First-principles data

Q: What does r2SCAN+rVV10 with HSE06 band edges give for monoclinic HfO2 (10-1) covered by orthorhombic Ag3AsS4 (110)?
A: The valence-band edge of Ag3AsS4 above that of HfO2 is 1.50 eV and the conduction-band edge of Ag3AsS4 above that of HfO2 is -2.58 eV.

Task: estimate the r2SCAN meta-GGA result for Ba2YCu3O6F (space group Pmmm) (remark: has imaginary modes).
Answer: frequency of the most unstable phonon mode -38 cm⁻¹, upper limit of the phonon spectrum 663 cm⁻¹ and highest zone-center longitudinal optical phonon frequency 663 cm⁻¹

Q: What does r2SCAN meta-GGA give for Ba2Au6Sn3 (space group P-62m)?
A: The reflectivity at 450 nm is 47 %, the reflectivity at 550 nm is 44 %, the reflectivity at 633 nm is 56 % and the reflectivity at 650 nm is 56 %.

Q: What does r2SCAN+rVV10 give for CdMnSe2 (space group P3m1)?
A: The formation enthalpy is -0.81 eV atom⁻¹.

Q: What does r2SCAN+U+rVV10 give for Ni(PF6)2 (space group P-1)?
A: The single-crystal elastic constant C44 is 22.4 GPa, the single-crystal elastic constant C55 is 19.4 GPa, the single-crystal elastic constant C66 is 24.4 GPa, the single-crystal elastic constant C14 is -4.2 GPa, the single-crystal elastic constant C15 is -2.1 GPa and the single-crystal elastic constant C16 is -4.1 GPa.

Q: What does rVV10 give for YHSe2 (space group P21/m)?
A: The bulk modulus K is 27 GPa.

Q: What does r2SCAN meta-GGA give for ScNi2In (space group Fm-3m)?
A: The bare conduction-electron plasma energy E_p is 5.35 eV, the lowest volume plasmon energy E_p is 13.50 eV, the plasmonic figure of merit −ε′/ε″ at 633 nm is 0.22, the solar-weighted absorptance of an optically thick sample is 42 %, the visible light transmittance of a 10 nm film is 35 % and the average interband ε₂ between 800 and 2500 nm is 24.

Task: estimate the r2SCAN+rVV10 result for C4H12CoN2O6S2 (space group P21/c).
Answer: magnetic moment per atom 0.00 μB per atom

Q: What does r2SCAN+rVV10 give for Co3GaSnS2 (space group R-3m)?
A: The mass density is 7.08 g/cm³, the decomposition energy ΔE_d (compound minus competing phases) is 70 meV per atom and the cohesive energy per atom is 4.27 eV atom⁻¹.

Task: estimate the r2SCAN+SOC result for Cs2TlBiO4 (space group I-4).
Answer: SOC-corrected r2SCAN band gap 0.87 eV

Q: What does r2SCAN+U give for K3MnF6 (space group P21/c)?
A: The formation energy relative to the convex hull is 0.0 meV per atom and the mass density is 2.88 g/cm³.

Task: estimate the r2SCAN meta-GGA result for Tl2CuAsO4 (space group P21).
Answer: optical permittivity ε_opt 4.77, ionic dielectric constant 10.1, index of refraction 2.18, optical birefringence 0.067, reflectance in the transparent region below the gap 0.138 and electronic contribution to the polarizability 18.8 Å³ per formula unit